| Compound | Symmetry | Case | Theory | Remark | Result |
|---|---|---|---|---|---|
| Mg₂GeO₄ | Fd3̄m | Al on the Ge site | DFT-HSE06 | further charges may be stable | acceptor level (0/−) above Ev 1.02 eV; acceptor level (0/−) below Ec 4.20 eV |
| AlN | - | vacancy–B complex (V_Al–B_Al) | PBE0 | B_Al–v_Al can rearrange into a lower defect | donor level (+/0) above Ev 1.49 eV; acceptor level (0/−) above Ev 2.37 eV; double acceptor level (−/2−) above Ev 2.86 eV; triple acceptor level (2−/3−) above Ev 3.36 eV |
| La₃YO₆ | R3̄ | Mg on the Y site, crystallographic site 3a located at 0, 0, 0 | DFT-HSE06 | - | transition level (+/−) above Ev 1.04 eV; transition level (+/−) below Ec 4.35 eV |
| 4H-SiC | P63mc | Mg on Si's site next to N on C's site | DFT-r2SCAN | - | donor level (+/0) above Ev 0.03 eV; acceptor level (0/−) above Ev 0.42 eV |
| α-quartz SiO₂ | - | H–B complex (Hᵢ–B_Si) | PBE0 | B_Si–H_i(-2) is lower with its parts further apart; the host may rearrange around B_Si–H_i(-2) | transition level (0/2−) above Ev 7.27 eV |
| RbZn₄(BO₃)₃ | P2/c | missing Zn atom, 4g (0.49, 0.15, 0.12) | r²SCAN with HSE06 band edges | further charges may be stable | double acceptor level (−/2−) above Ev 2.47 eV; double acceptor level (−/2−) below Ec 2.29 eV |
| ordered ZnSe₀.₇₅S₀.₂₅ | R3m | Se interstitial | r²SCAN with HSE06 band edges | - | donor level (+/0) above Ev 0.39 eV; donor level (+/0) below Ec 2.09 eV |
| Sr2Si2Se5 | P21/c | Cl on Se's site, site 4e at 0.33 0.51 0.29 | DD-RSH-CAM | - | transition level (+/−) above Ev 2.74 eV; transition level (+/−) below Ec 0.52 eV |
| Hg₂P₃Cl | C2/c | missing Cl atom | DFT-HSE06 | - | transition level (+/−) above Ev 1.26 eV; transition level (+/−) below Ec 0.49 eV |
| HfO₂ glass | - | In on the Hf site, average over sites | DFT-r2SCAN | the same calculation in HSE06 failed its lab check; a learned potential made the glass | acceptor level (0/−) above Ev 0.21 eV; double acceptor level (−/2−) above Ev 4.00 eV; triple acceptor level (2−/3−) above Ev 3.20 eV; transition level (−/3−) above Ev 3.60 eV |
| wurtzite CdTe | - | Y on the Cd site | r²SCAN+rVV10 with HSE06 band edges | - | donor level (+/0) above Ev 1.60 eV; donor level (+/0) below Ec 0.02 eV |
| ordered Hg₀.₇₅Cd₀.₂₅S | Pmn2₁ | Li on the Cd site | DFT-HSE06 | - | transition level (+/−) above Ev 0.35 eV; transition level (+/−) below Ec 0.54 eV |
| defect zincblende Si₃P₄ | - | vanadium on the Si site | DFT-HSE06 | - | acceptor level (0/−) above Ev 0.71 eV; acceptor level (0/−) below Ec 0.31 eV |
| Ag₃TaS₄ | P4̄3m | Ag interstitial | r²SCAN+rVV10 with HSE06 band edges | further charges may be stable | donor level (+/0) above Ev 1.83 eV; donor level (+/0) below Ec 0.95 eV |
| cubic pyrochlore Y₂Ge₂O₇ | - | H at an interstitial site | DD-RSH-CAM | - | transition level (+/−) above Ev 5.23 eV; transition level (+/−) below Ec 1.32 eV |
| α-YSF | - | missing Y atom | r²SCAN with HSE06 band edges | further charges may be stable | transition level (+/−) above Ev 1.01 eV; transition level (+/−) below Ec 1.27 eV; double acceptor level (−/2−) above Ev 1.10 eV; double acceptor level (−/2−) below Ec 1.18 eV; triple acceptor level (2−/3−) above Ev 1.18 eV; triple acceptor level (2−/3−) below Ec 1.10 eV |